{"formula": "MgNiAl3", "sg": "Pnma", "xc": "r2SCAN", "elastic stiffness constant C11 [GPa]": 195, "elastic stiffness constant C12 [GPa]": 49.1, "elastic stiffness constant C13 [GPa]": 51.3, "elastic stiffness constant C22 [GPa]": 137, "elastic stiffness constant C23 [GPa]": 65.2, "elastic stiffness constant C33 [GPa]": 133}
{"formula": "orthorhombic Cr2Mo3O12", "sg": "Pbcn", "xc": "r2SCAN+U", "elastic stiffness constant C44 [GPa]": 48.0, "elastic stiffness constant C55 [GPa]": 27.3, "elastic stiffness constant C66 [GPa]": 21.5}
{"formula": "Ge1 Rh4 Sb3", "sg": "Pm, #6", "xc": "r2SCAN", "elastic stiffness constant C44 [GPa]": 76.1, "elastic stiffness constant C55 [GPa]": 86.7, "elastic stiffness constant C66 [GPa]": 91.1, "elastic stiffness constant C15 [GPa]": 8.2, "elastic stiffness constant C25 [GPa]": 1.8, "elastic stiffness constant C35 [GPa]": -1.4}
{"formula": "Ca2 Ir2 Sn1 Zn3", "sg": "Cm, #8", "xc": "r2SCAN", "elastic stiffness constant C44 [GPa]": 41.9, "elastic stiffness constant C55 [GPa]": 25.4, "elastic stiffness constant C66 [GPa]": 26.1, "elastic stiffness constant C15 [GPa]": 2.7, "elastic stiffness constant C25 [GPa]": -3.5, "elastic stiffness constant C35 [GPa]": -8.4}
{"formula": "Ge1 In1 Pd4 Pt1", "sg": "P4/mmm, #123", "xc": "r2SCAN", "elastic stiffness constant C11 [GPa]": 225, "elastic stiffness constant C12 [GPa]": 146, "elastic stiffness constant C13 [GPa]": 138, "elastic stiffness constant C33 [GPa]": 230, "elastic stiffness constant C44 [GPa]": 67.8, "elastic stiffness constant C66 [GPa]": 77.2}
{"formula": "Ba3 O8 Ti2 V1", "sg": "P-3m1, #164", "xc": "r2SCAN+U", "elastic stiffness constant C11 [GPa]": 144, "elastic stiffness constant C12 [GPa]": 56.1, "elastic stiffness constant C13 [GPa]": 49.8, "elastic stiffness constant C33 [GPa]": 229, "elastic stiffness constant C44 [GPa]": 42.4, "elastic stiffness constant C14 [GPa]": -0.7}
{"formula": "C2H14CuF8N2O4V2", "sg": "P-1", "xc": "r2SCAN+U+rVV10", "elastic stiffness constant C11 [GPa]": 80.5, "elastic stiffness constant C12 [GPa]": 38.8, "elastic stiffness constant C13 [GPa]": 28.9, "elastic stiffness constant C22 [GPa]": 65.1, "elastic stiffness constant C23 [GPa]": 22.6, "elastic stiffness constant C33 [GPa]": 63.5}
{"formula": "Ag1 Ga3 Zr2", "sg": "Cm, #8", "xc": "r2SCAN", "elastic stiffness constant C46 [GPa]": 0.2}